At the r2SCAN+rVV10 level, monoclinic C₁₀H₁₂MnN₆O₂Se₂ (P2₁/c, No. 14) shows an electron band mass of 8.70 m_e. At the TM level, monoclinic Ag2 S1 Si1 Te3 Zn1 (Cm, No. 8) shows an electron band mass of 0.27 m_e.